crystal & functional & remark & result & experimental value \\
\hline
WS$_2$ monolayer contacted by ZrC(100) & r²SCAN+rVV10 with HSE06 band edges & this method failed a lab check: a barrier's change between two contacts, against spectra & Schottky barrier height for electrons 0.273 eV; Schottky barrier height for holes 1.79 eV & - \\
hcp hafnium metal & r²SCAN+rVV10 & - & ρ 13.42 g/cm³; cohesive energy 6.69 eV per atom; total density of states (TDOS) at E$_F$ 0.615 per eV per atom & density 13.28 g/cm³ (298 K, from structural data), cohesive energy 619.2 kJ/mol, or 6.418 eV per atom (enthalpy of atomisation) \\